DFT results

Calculations on VMoCoPt (Pmmm, No. 47) with r2SCAN yield a Néel temperature of 240 K, a magnetic transition temperature (MFA) of 389 K, a bandwidth of the spin-wave dispersion of 227 meV, a maximum spin-wave velocity of 62 km s⁻¹ and a spin-wave velocity along the slowest direction of 22 km s⁻¹.

Calculations on HfZr₂Ir (I4̄2m, No. 121) with r2SCAN yield a net magnetization of 0.039 T and a spin polarisation at the Fermi level of 6 %.

With r2SCAN, we obtain for La₃Pt₅Al₆ (Pmmn, No. 59) an occupation n_3p per Al atom of 2.1 and a band center ε_3p − EF of occupied Al states of -3.39 eV.

Calculations on TiBi₂AlO₆ (R3, No. 146) with HSE06 yield a formation energy per atom of -2.01 eV per atom.

Calculations on Y₆RhZn₅ (Cmmm, No. 65) with r2SCAN yield a CIE L* of 73, an a* (CIELAB colour) of 1, a colour coordinate b* of 0.00 and a chroma C* of 1.

With r²SCAN+rVV10, we obtain for cubic LaSb(100) on a tetragonal BPO₄(100) substrate (remark: this method failed a lab check: work of separation) a work of separation (WoS) of 0.255 J/m2.

Calculations on Ba₂NiPt₃Sb₄ (P4̄m2, No. 115) with r2SCAN yield an imaginary dielectric function ε2 (interband only) at 0.5 eV of 40, an imaginary dielectric function ε2 (interband only) at 0.75 eV of 28, an imaginary dielectric function ε2 (interband only) at 1 eV of 29, an imaginary dielectric function ε2 (interband only) at 1.25 eV of 20, an imaginary dielectric function ε2 (interband only) at 1.5 eV of 12 and an imaginary dielectric function ε2 (interband only) at 2 eV of 11.

Calculations on Sr2Mg2Pt (C2/c) with r2SCAN yield a CIE L* of 81, an a* (CIELAB colour) of 1, a colour coordinate b* of 8 and a chroma C* of 8.

Calculations on PtPd3Ni4Si8 (Pm) with LDA yield a density of states within about 0.4 eV of the Fermi energy of 0.275 states/eV per atom.

With r²SCAN+rVV10 with HSE06 band edges, we obtain for tetragonal Ba₂HfS₄(001) grown on monoclinic YTaO₄(111̄) a VBM of Ba₂HfS₄ relative to YTaO₄ of 2.57 eV and a CBM of Ba₂HfS₄ relative to YTaO₄ of -1.44 eV.

With r²SCANh, we obtain for Y₇GaNb₈O₃₂ (P1, No. 1) a mean atomic volume of 12.1 A^3/atom.

Calculations on ordered Sc₀.₇₅Ga₀.₂₅N (Cmmm, No. 65) with PET-OMAD-S (machine-learned potential) yield an arithmetic mean of the Voigt and Reuss shear moduli of 133.3 GPa, an isotropic Young's modulus in the Voigt–Reuss–Hill (VRH) scheme of 327.3 GPa, a ν (Hill average) of 0.228, a longitudinal acoustic velocity (polycrystalline average) of 8.666 km s⁻¹, a polycrystalline transverse sound velocity of 5.145 km s⁻¹ and a θD from the mean sound velocity of 768.7 K.